CaMg₆ZnO₈ (#123), at 600 kelvin | r2SCAN | heat-carrier mean free path (median): 33 nm | thermal-conductivity-weighted median phonon group velocity: 5.2 km/s | median relaxation time τ of the heat carriers: 7.2 ps
Ba2VO(PO4)2 (C2/c), at 300 K | r2SCAN+U | heat-carrier mean free path (median): 5.6 nm | thermal-conductivity-weighted median phonon group velocity: 2.2 km/s | median relaxation time τ of the heat carriers: 2.6 ps
Ba₅Bi₃ (#193), at 300 kelvin | r2SCAN+rVV10 | heat-carrier mean free path (median): 4.0 nm | thermal-conductivity-weighted median phonon group velocity: 0.99 km/s | median relaxation time τ of the heat carriers: 4.3 ps
BaCuP2O7 (P-1), at 600 K | r2SCAN | heat-carrier mean free path (median): 4.9 nm | thermal-conductivity-weighted median phonon group velocity: 2.3 km/s | median relaxation time τ of the heat carriers: 1.9 ps
CuGa₃P₂Se₂ (#115), at 600 kelvin | r2SCAN | heat-carrier mean free path (median): 71 nm | thermal-conductivity-weighted median phonon group velocity: 2.5 km/s | median relaxation time τ of the heat carriers: 20 ps
RbV₅S₈ (#8), at 600 kelvin | r2SCAN | heat-carrier mean free path (median): 18 nm | thermal-conductivity-weighted median phonon group velocity: 2.9 km/s | median relaxation time τ of the heat carriers: 5.6 ps
erbium(III) chloride (#12), at 300 kelvin | r2SCAN+rVV10 | heat-carrier mean free path (median): 14 nm | thermal-conductivity-weighted median phonon group velocity: 1.5 km/s | median relaxation time τ of the heat carriers: 8.8 ps
Ca₃SbP (#59), at 300 kelvin | r2SCAN+rVV10 | heat-carrier mean free path (median): 7.1 nm | thermal-conductivity-weighted median phonon group velocity: 2.4 km/s | median relaxation time τ of the heat carriers: 3.5 ps